{"compound": "orthorhombic lithium indium diselenide", "system": "Ni-on-Li substitution", "method": "r2SCAN+rVV10 with HSE06 band edges", "remark": "further charges may be stable", "PL FWHM (300 K, hole capture, initial charge 0) [eV]": 0.26}
{"compound": "wurtzite aluminum nitride", "system": "Y-on-Al substitution", "method": "r2SCAN with HSE06 band edges", "emission linewidth at 300 K for electron capture by the +1 charge state [eV]": 0.55}
{"compound": "OsSbSe", "space_group": "P21/c", "system": "Os vacancy", "method": "r2SCAN with HSE06 band edges", "remark": "further charges may be stable", "emission linewidth at 300 K for electron capture by the 0 charge state [eV]": 0.19}
{"compound": "lutetium pyrosilicate", "space_group": "C2/m, monoclinic", "system": "Mg-on-Lu substitution", "method": "DD-RSH-CAM", "emission linewidth at 300 K for electron capture by the 0 charge state [eV]": 0.90}
{"compound": "O2ScSeY", "space_group": "P21/m, monoclinic", "system": "Se monovacancy", "method": "r2SCAN with HSE06 band edges", "remark": "further charges may be stable", "emission linewidth at 300 K for electron capture by the +2 charge state [eV]": 0.45}
{"compound": "barium titanate", "space_group": "C2221, orthorhombic", "system": "native Ba interstitial", "method": "r2SCAN with HSE06 band edges", "PL FWHM (300 K, hole capture, initial charge +1) [eV]": 0.62}
{"compound": "F2O3Te2", "space_group": "P-1, triclinic", "system": "O monovacancy, lattice site 2i, frac. coords [0.39, 0.15, 0.07]", "method": "r2SCAN+rVV10 with HSE06 band edges", "remark": "further charges may be stable", "PL FWHM (300 K, hole capture, initial charge -2) [eV]": 0.62}
{"compound": "MgO10P2Ti2", "space_group": "P21/c, monoclinic", "system": "native Ti interstitial", "method": "r2SCAN with HSE06 band edges", "remark": "further charges may be stable", "emission linewidth at 300 K for electron capture by the +3 charge state [eV]": 0.58}
{"compound": "Ga5As3Se3", "space_group": "Pmm2", "system": "N on Se's site, site 2h at 0.5 0.35 0.28", "method": "r2SCAN+rVV10 with HSE06 band edges", "remark": "further charges may be stable", "emission linewidth at 300 K for electron capture by the 0 charge state [eV]": 0.38}
{"compound": "sodium lutetium sulfide", "space_group": "R-3m, rhombohedral", "system": "Lu monovacancy", "method": "r2SCAN with HSE06 band edges", "remark": "further charges may be stable", "emission linewidth at 300 K for electron capture by the -2 charge state [eV]": 0.43}
{"compound": "MoO12Se3Y2", "space_group": "P-1, triclinic", "system": "O monovacancy, lattice site 2i, frac. coords [0.04, 0.19, 0.39]", "method": "r2SCAN with HSE06 band edges", "remark": "further charges may be stable", "PL FWHM (300 K, hole capture, initial charge 0) [eV]": 0.60}
{"compound": "F2O3WZn", "space_group": "Cmcm, orthorhombic", "system": "antisite O on the F sublattice", "method": "r2SCAN with HSE06 band edges", "emission linewidth at 300 K for electron capture by the 0 charge state [eV]": 0.77}
{"compound": "stannite Ag2CdS4Sn", "system": "Sb-on-Sn substitution", "method": "r2SCAN+rVV10 with HSE06 band edges", "PL FWHM (300 K, hole capture, initial charge 0) [eV]": 0.32}
{"compound": "thoreaulite (O6SnTa2)", "system": "In-on-Sn substitution", "method": "r2SCAN with HSE06 band edges", "emission linewidth at 300 K for electron capture by the 0 charge state [eV]": 0.53}
{"compound": "BaO2Sr", "space_group": "R-3m, rhombohedral", "system": "Ba monovacancy", "method": "r2SCAN with HSE06 band edges", "emission linewidth at 300 K for electron capture by the -1 charge state [eV]": 0.52}
{"compound": "Ba2NdO6Sb", "space_group": "R-3, rhombohedral", "system": "K-on-Ba substitution", "method": "r2SCAN with HSE06 band edges", "emission linewidth at 300 K for electron capture by the 0 charge state [eV]": 0.69}
{"compound": "Al4O8Ti", "space_group": "C2/m, monoclinic", "system": "Nb-on-Ti substitution", "method": "r2SCAN with HSE06 band edges", "remark": "further charges may be stable", "PL FWHM (300 K, hole capture, initial charge 0) [eV]": 0.61}
{"compound": "Al2AsSb", "space_group": "P-4m2, tetragonal", "system": "antisite As on the Al sublattice", "method": "r2SCAN+rVV10 with HSE06 band edges", "emission linewidth at 300 K for electron capture by the +1 charge state [eV]": 0.23}
{"compound": "Sc2TeSe2", "space_group": "Immm", "system": "interstitial Te", "method": "r2SCAN+rVV10 with HSE06 band edges", "PL FWHM (300 K, hole capture, initial charge -1) [eV]": 0.36}
{"compound": "tetragonal MoO6Sr2Zn", "system": "La-on-Sr substitution", "method": "r2SCAN with HSE06 band edges", "remark": "further charges may be stable", "PL FWHM (300 K, hole capture, initial charge 0) [eV]": 0.60}
{"compound": "AlInSb2", "space_group": "P-4m2, tetragonal", "system": "Sb monovacancy", "method": "r2SCAN+rVV10 with HSE06 band edges", "remark": "further charges may be stable", "emission linewidth at 300 K for electron capture by the +1 charge state [eV]": 0.28}
{"compound": "beta-silicon nitride", "space_group": "P63/m, hexagonal", "system": "Au at an interstitial site", "method": "r2SCAN with HSE06 band edges", "PL FWHM (300 K, hole capture, initial charge 0) [eV]": 0.65}
{"compound": "PSrTe3", "space_group": "P21/c, monoclinic", "system": "S-on-P substitution", "method": "r2SCAN+rVV10 with HSE06 band edges", "emission linewidth at 300 K for electron capture by the 0 charge state [eV]": 0.37}
{"compound": "HfZrO4", "space_group": "P21", "system": "Al on Zr's site", "method": "r2SCAN with HSE06 band edges", "remark": "further charges may be stable", "emission linewidth at 300 K for electron capture by the 0 charge state [eV]": 0.71}
{"compound": "KO2Sc", "space_group": "R-3m, rhombohedral", "system": "native O interstitial", "method": "r2SCAN with HSE06 band edges", "remark": "further charges may be stable", "PL FWHM (300 K, hole capture, initial charge -2) [eV]": 0.72}
{"compound": "Zn2GeSiP4", "space_group": "I-4", "system": "P vacancy", "method": "r2SCAN with HSE06 band edges", "emission linewidth at 300 K for electron capture by the +1 charge state [eV]": 0.26}
{"compound": "Ga2MgN4Si", "space_group": "I-42m, tetragonal", "system": "Mg monovacancy", "method": "r2SCAN with HSE06 band edges", "remark": "further charges may be stable", "emission linewidth at 300 K for electron capture by the -1 charge state [eV]": 0.56}
{"compound": "rutile hafnium oxide", "system": "Nb-on-Hf substitution", "method": "r2SCAN with HSE06 band edges", "PL FWHM (300 K, hole capture, initial charge 0) [eV]": 0.68}
{"compound": "scheelite zirconium germanate", "system": "native O interstitial", "method": "r2SCAN with HSE06 band edges", "emission linewidth at 300 K for electron capture by the +1 charge state [eV]": 0.66}
{"compound": "lanthanum magnesium titanate", "space_group": "P21/c, monoclinic", "system": "Al-on-Mg substitution", "method": "r2SCAN with HSE06 band edges", "remark": "further charges may be stable", "PL FWHM (300 K, hole capture, initial charge 0) [eV]": 0.39}
{"compound": "PKU-5 (Al4B6O15)", "system": "Al on B's site, site 9b at 0.2 0.14 0.66", "method": "r2SCAN with HSE06 band edges", "remark": "further charges may be stable", "PL FWHM (300 K, hole capture, initial charge -2) [eV]": 1.02}
{"compound": "Li2Se3Sn", "space_group": "Cc, monoclinic", "system": "Al-on-Sn substitution", "method": "r2SCAN+rVV10 with HSE06 band edges", "emission linewidth at 300 K for electron capture by the 0 charge state [eV]": 0.40}